Formula; Space group; System; Functional; Remark; Result
C10H12CuN4O6; P-1; -; r2SCAN+rVV10; -; "mean Bader effective charge Q_B of Cu 1.19 e; mean Bader effective charge Q_B of C 0.74 e; mean Bader effective charge Q_B of O -1.25 e; mean Bader effective charge Q_B of N -1.32 e; mean Bader effective charge Q_B of H 0.35 e"
uranyl dichloride (UO2Cl2); Pnma; -; r2SCAN shifted to the HSE06 gap + SOC; -; "absorption threshold for vertical transitions at α = 1 μm⁻¹ 3.09 eV; calculated E_onset − E_g 0.00 eV; absorption threshold for vertical transitions at α = 10 μm⁻¹ 3.17 eV; direct optical absorption coefficient α at λ = 589 nm 0.00 per μm; photovoltaic efficiency limit of a 0.5 μm film from direct optical transitions 3.6 %"
Mg2FeInMo2O8; Imm2; -; r2SCAN+U; -; V/N 11.7 Å³/atom
plumbic oxide (PbO2); C2/m; -; r²SCAN; -; "average Bader volume of Pb 14.3 Å3; average Bader volume of O 14.9 Å3"
Zr6Sc2Mg2C3N7; Cmmm; -; r²SCAN; -; V/N 12.0 Å³/atom
Ga2CuLiS4; I-4; -; r²SCAN; -; average electron effective mass 0.27 mₑ
PdMo4Ti5; P4/mmm; -; r²SCAN; -; Fermi-level density of states 1.28 per eV per atom
ordered In0.75Ga0.25S; R3m; -; r2SCAN+D3(BJ); -; average electron effective mass 0.19 mₑ
CaBa2C6O6N6; R-3; O vacancy defect (Vac_O), atomic chemical potentials pinned by the products of host decomposition; r2SCAN with HSE06 band edges; further charges may be stable; formation energy ΔE_f with the Fermi level at the center of the bandgap 2.00 eV
HfScY2La3BaO12; P1; -; r²SCAN; -; B_0 153 GPa
ScInPbCl6; P312; on the lattice of ScInPbBr6; HSE; -; calculated electronic band gap 4.55 eV
SrTlRbCl6; P-31c; -; r2SCAN+rVV10; -; calculated direct band gap with SOC 3.10 eV
Ir2CaSi2; I4/mmm; -; r²SCAN; -; "ρ 9.58 g/cm3; ΔE vs. competing phases -115 meV/atom; atomization energy per atom 6.16 eV/atom; N(E_F) 0.25 per eV per atom"
Sc3RuIn; Fmmm; -; r²SCAN; -; "distance between the nearest scandium and ruthenium atoms 2.66 angstrom; nearest-neighbour spacing d(In–In) 2.69 angstrom"
ordered Na1.5Li0.5USe3; C2/m; -; r2SCAN+rVV10; -; "volume magnetization μ_0M 0.16 T; spin polarization at E_F 100 %"
CuPt-type In0.5Ga0.5P; -; P-on-In antisite (P_In); HSE; further charges may be stable; "(+/2+) charge transition level above the VBM 0.72 eV; (+/2+) charge transition level below the CBM 0.77 eV; (0/+) charge transition level above the VBM 0.96 eV; donor ionization energy (0/+) 0.52 eV"